## lakargiite (CaZrO3)
evGW0@r²SCAN results
theoretical bandgap: 6.12 eV

## Ba3MnGe2O8 [P-3m1]
r²SCAN+U results
total magnetic moment per atom: 0.00 Bohr magnetons per atom

## CeScSb [I4/mmm]
r²SCAN+rVV10 results
Sb 5s orbital occupancy per atom: 1.5
occupied Sb 5s band centre relative to EF: -9.79 eV
Sb 5p orbital occupancy per atom: 3.8
occupied Sb 5p band centre relative to EF: -3.05 eV

## CsGd2CuTeS3 [Cmcm]
r²SCAN+rVV10 results
splitting between the top valence band and the next same-spin band: 0.00 eV

## CsZnPdF6 [Imma]
r²SCAN results
effective electron mass in the c direction: 3.1 m0
effective mass of electrons along the crystallographic a axis: 9.1 m0

## Sn6STe5 [P-3m1], -4.5% biaxial strain in the (10-10) plane
r²SCAN results
remark: without LO-TO splitting
highest phonon wavenumber at q = 0 (without LO–TO splitting): 198 cm-1

## Ta2Se3 [C2/m]
r²SCAN+rVV10 results
second-order elastic constant C11: 44.5 GPa
second-order elastic constant C12: 10.1 GPa
second-order elastic constant C13: 12.3 GPa
second-order elastic constant C22: 216 GPa
second-order elastic constant C23: 34.0 GPa
second-order elastic constant C33: 236 GPa

## FrNa4I5 [C2/m]
r²SCAN+rVV10 results
I 5p orbital occupancy per atom: 5.7
occupied I 5p band center relative to the valence band maximum: -0.83 eV

## Ga8N7Sb [I-42m]
r²SCAN results
volumetric mass density: 6.164 g/cc
mean distance to the closest neighbouring atom: 2.016 Å
cell length a: 4.740 Å
unit-cell parameter c: 18.64 Å
mean N-site bond distance (CN = 4): 2.002 Å

## Nb4InB2S [P-6m2]
r²SCAN results
theoretical bandgap: 0.00 eV

## Na2CaHgF8 [P2/m]
r²SCAN shifted to the HSE06 gap results
nb(589 nm): 1.03
refractive index n at 40° from [100] (λ = 589 nm): 0.92
refractive index (589 nm, 45° from c): 2.22

## Ti2FeIr2PdAl2 [P-4m2]
r²SCAN results
lowest q = 0 optical phonon frequency ν_opt (minus sign if imaginary): 110.8 cm-1